KLaTe2 (R-3m) by SevenNet-0 (machine-learned potential) => cell volume V (hexagonal axes, Z = 3) 477.1 Å³, volume per atom 39.75 Å³
LiMg6Zn3Be3ScS14 (Pm) by DFT (r2SCAN) => cell volume V (Z = 1) 489.7 Å³, volume per atom 17.49 Å³
SrGa2H2 (P-3m1) by DFT (r2SCAN) => cell volume V 78.30 Å³, number of formula units Z 1, volume per atom 15.66 Å³
ZrAgCu4 (F-43m) by OFR2 => cell volume V (Z = 4) 328.6 Å³
Pb2Si4C3Ge3 (Cm) by DFT-PBEsol => cell volume V 399.5 Å³, number of formula units Z 2, volume per atom 16.65 Å³
NaZn2(HPO4)(PO4) (P-1) by DFT (r2SCAN) => cell volume V (28 atoms) 358.1 Å³
bromellite (BeO) by DFT-PBEsol => cell volume V 27.52 Å³, number of atoms in the cell 4
ScBiAs2Se4Te2 (Cm) by r²SCAN+D3(BJ) => cell volume V 540.0 Å³, number of atoms in the cell 20, volume per atom 27.00 Å³
TaNbO5 (P2/m) by DFT-PBEsol => cell volume V (Z = 2) 240.8 Å³
FeMoS4Cl (P4/nmm) by vdW-DF2 => cell volume V (Z = 2) 377.5 Å³
TiN2 (I4/mcm) by DFT (r2SCAN) => cell volume V (Z = 4) 98.88 Å³, volume per atom 8.240 Å³
ScAgZn6 (P4/mmm) by DFT-PBEsol => cell volume V 121.9 Å³, number of atoms in the cell 8
CrVTe4 (P2_1/m) by r²SCAN+rVV10 => cell volume V (12 atoms) 319.2 Å³
K2Li4BiSb (Pmm2) by DFT-PBEsol => cell volume V (Z = 1) 220.6 Å³, volume per atom 27.57 Å³
Sr2Pd4Ge3As (P-4m2) by DFT (r2SCAN) => cell volume V 199.2 Å³, number of formula units Z 1
CuAu2In2 (P-3m1) by DFT-PBEsol => cell volume V 96.77 Å³, number of atoms in the cell 5
Hf3Mn8Al (R3m) by DFT-PBE => cell volume V (hexagonal axes, Z = 3) 489.6 Å³
ZrNCl (R-3m) by vdW-DF-cx => cell volume V (hexagonal axes) 313.0 Å³, number of formula units Z 6, volume per atom 17.39 Å³
TaW2Ag (Fm-3m) by PET-MAD-S 1.6 (machine-learned potential) => cell volume V (Z = 4) 266.6 Å³
Cs2Au3Se2Cl (R-3m) by DFT-PBE => cell volume V (hexagonal axes, 24 atoms) 903.8 Å³
KTlCl2 (R3m) by DFT (r2SCAN) => cell volume V (hexagonal axes) 385.1 Å³, number of formula units Z 3
Li4LaP2 (R-3m) by DFT (r2SCAN) => cell volume V (hexagonal axes, Z = 3) 358.5 Å³, volume per atom 17.07 Å³
La3O4 (R-3m) by DFT (r2SCAN) => cell volume V (hexagonal axes) 354.1 Å³, number of formula units Z 3
Ca4Co2O7 (Cmce) by PBE+U => cell volume V 670.8 Å³, number of formula units Z 4
Nb3O7F (Cmmm) by DFT (r2SCAN) => cell volume V 312.8 Å³, number of formula units Z 2
HgPtS2 (C2/m) by hybrid DFT (HSE06) => cell volume V 191.0 Å³, number of formula units Z 2
AgIn (R-3m) by DFT (r2SCAN) => cell volume V (hexagonal axes) 124.7 Å³, number of formula units Z 3
MgMo2O4 (Fd-3m) by r²SCANh => cell volume V (56 atoms) 653.0 Å³
Nb2S5 (Pmmn) by SevenNet-0 (machine-learned potential) => cell volume V (14 atoms) 367.5 Å³, volume per atom 26.25 Å³
NaPuCO5 (P63/mmc) by DFT (r2SCAN) => cell volume V (Z = 2) 203.9 Å³, volume per atom 12.74 Å³
LaYGaSi (Amm2) by MACE-MPA-0 (machine-learned potential) => cell volume V 198.4 Å³, number of formula units Z 2
RbYTe2 (P6_3/mmc) by r²SCAN+rVV10 => cell volume V (Z = 2) 294.3 Å³